First-principles data

With r2SCAN+rVV10, we obtain for ScAgBaTe₃ (Cmcm) a mean on site force constant (Ag) of 64 N/m, a mean on site force constant (Ba) of 53 N/m, a mean on site force constant (Sc) of 65 N/m and a mean on site force constant (Te) of 85 N/m.

Calculations on PbLi₂O₃ (C2/c) with r2SCAN yield a mean on site force constant (Li) of 38 N/m, a mean on site force constant (Pb) of 367 N/m and a mean on site force constant (O) of 141 N/m.